Simulation summary

According to r2SCAN+rVV10, Ba2PaBr8 in #12 has an energy above hull of 107 meV/atom, a cohesive energy of 4.16 eV/atom, a density of 4.33 g/cm³ and a formation energy with spin-orbit coupling of -2.051 eV/atom. At the r2SCAN, harmonic level, SrZr5O11 in #63 shows a top of the phonon spectrum by r2SCAN of 846 cm⁻¹, a lowest frequency by r2SCAN among the waves that double the primitive cell (negative if imaginary) of 27.8 cm⁻¹ and a ratio of the lowest phonon gap's upper edge to its lower (1 if there is no gap) by r2SCAN of 1. According to r2SCAN, Ba4SeTe3 in #65 has a lowest optical phonon at the zone centre (negative if imaginary) of 44.76 cm⁻¹. According to r2SCAN+rVV10, Tl4Dy3YS8 in #166 has an energy of formation of -1.74 eV per atom. At the r2SCAN level, GaAl(BO3)2 in #148 (at 300 K) shows a lattice thermal conductivity (a) of 22 W/(m K), a lattice thermal conductivity (b) of 22 W/(m K) and a lattice thermal conductivity (c) of 20 W/(m K). At the r2SCAN level, cubic Laves phase NpOs2 shows a colour CIELAB (L*) of 83, a colour CIELAB (a*) of 2, a colour CIELAB (b*) of 4 and a colour CIELAB (C*) of 4. At the r2SCAN level, Ba2Sr2La2Cu6O13 in #42 shows an energy above hull of 25 meV/atom, a cohesive energy of 5.10 eV/atom and a density of 6.16 g/cm³. According to r2SCAN, Mn2Pd3 in I4/mmm has a mean Bader charge (Mn) of 0.82 e and a mean Bader charge (Pd) of -0.55 e.